Na4Sc3InSi8O24 (P2, #3) / r2SCAN / G: 62 GPa / Young's modulus (Y): 157 GPa
amorphous Al56Ta25Sr19 oxide / r2SCAN with HSE06's shift (remark: a learned potential made the glass) / computed Tauc optical gap: 5.251 eV / index of refraction (n) for 633 nm light: 1.793
LaAu2ZnGa (I-4m2, #119) / r2SCAN / distance between the nearest gold and gallium atoms: 2.59 Å / distance between the nearest gold and zinc atoms: 2.59 Å / distance between the nearest lanthanum and gold atoms: 3.37 Å
orthorhombic W2C(111)/orthorhombic Mo2C(111) interface / r2SCAN+rVV10 / separation work: 6.90 J/m^2 / d_min (film–substrate): 2.08 Å / ΔΦ (W2C relative to Mo2C): 0.308 eV
YRh6Sb4 (P-6m2) / r2SCAN / bare Drude plasma energy: 2.54 eV / smallest principal Drude plasma energy ħω_p: 2.43 eV / lowest volume plasmon energy E_p: 18.84 eV / solar absorptance α_s (opaque): 49 % / daylight transmittance of a 10 nm film: 22 % / spectral width of the hyperbolic regime: 0.00 eV
β-MnS / r2SCAN / G: 18.1 GPa / Young's modulus (Y): 49.3 GPa / Poisson's ratio (μ): 0.36 / crystal density: 3.40 g/cc / bulk modulus −V(∂P/∂V): 59.9 GPa / universal anisotropy: 0.82; vs lab value: density = 3.265 g/cm³ (cubic, F-43m, theoretical (X-ray) density); MnS (Fm-3m): bulk modulus = 81 GPa (298 K, isothermal)
amorphous In0.76Si0.24O1.62 / r2SCAN+rVV10 (remark: a learned potential made the glass; this method failed its lab check; its conductivities tend to be low) / k_AF (T = 100 K): 0.393 W m-1 K-1 / k_AF (T = 150 K): 0.503 W m-1 K-1 / k_AF (T = 200 K): 0.577 W m-1 K-1 / k_AF (T = 250 K): 0.627 W m-1 K-1 / k_AF (T = 400 K): 0.706 W m-1 K-1 / k_AF (T = 500 K): 0.730 W m-1 K-1
VFe4AlSi2 (R-3m), at 600 K / r2SCAN / median mean free path of heat carriers: 18 nm / median heat-carrier speed: 3.6 km/s / median relaxation time τ of the heat carriers: 6.1 ps
Nb2Si5C4Ge3 (R3m, #160), under 1 GPa pressure / PBEsol / atomic volume: 14.3 Å3/atom
Zr2Rh4Pd2B (I4/mmm) / r2SCAN / atomic volume: 14.6 Å3/atom
KNaSe (Pnma, #62), 300 K / r2SCAN+rVV10 / median mean free path of heat carriers: 15 nm / median heat-carrier speed: 2.0 km/s / median relaxation time τ of the heat carriers: 7.8 ps
orthorhombic ZrGeTe4(010) with a cubic ScAs(100) overlayer / r2SCAN+rVV10 with HSE06 band edges (remark: this method failed a lab check: a barrier's change between two metals on one substrate) / E_c − E_F at the interface: 0.14 eV / E_F − E_v at the interface: 0.49 eV